Hf3PdPt2ZnIn2 [Amm2] / DFT-r2SCAN / average QTAIM charge of Hf: 1.75 e / average QTAIM charge of Pd: -1.22 e / average QTAIM charge of Pt: -2.02 e / average QTAIM charge of Zn: -0.05 e / average QTAIM charge of In: 0.04 e
La-Ag-Al compound La2AgAl3 [Cm, monoclinic] / DFT-r2SCAN / average QTAIM charge of La: 1.29 e / average QTAIM charge of Ag: -1.36 e / average QTAIM charge of Al: -0.41 e
Y-Zn-Al compound Y2Zn5Al [Cmcm, orthorhombic] / DFT-r2SCAN / average QTAIM charge of Y: 1.63 e / average QTAIM charge of Zn: -0.66 e / average QTAIM charge of Al: 0.02 e
Ra-Ca-Sn compound RaCaSn [Pnma, orthorhombic] / DFT-r2SCAN / average QTAIM charge of Ra: 1.15 e / average QTAIM charge of Ca: 1.31 e / average QTAIM charge of Sn: -2.46 e